First-principles data

Nb2Co2In (No. 127)
functional: PET-OMat-S (machine-learned potential)
unit cell volume: 155.7 Å³
number of atoms in the cell: 10

IrPt2 (No. 12)
functional: PBEsol
unit cell volume (Z = 2): 88.19 Å³
volume per atom: 14.70 Å³

NiB (Cmcm)
functional: PBE
cell volume: 64.66 Å³
number of atoms in the cell: 8

Ag2TiS3 (No. 9)
functional: PET-OMat-S (machine-learned potential)
unit-cell volume (Z = 4): 552.4 Å³

C54 titanium disilicide
functional: SCAN
cell volume (Z = 8): 334.8 Å³

Rb2SnI3Br (No. 71)
functional: r2SCAN+rVV10
unit cell volume (Z = 2): 641.5 Å³

Ti2SnSSe5 (No. 156)
functional: rVV10
unit cell volume (9 atoms): 212.9 Å³

HfZr5C5 (No. 12)
functional: r²SCAN
cell volume V (Z = 2): 311.5 Å³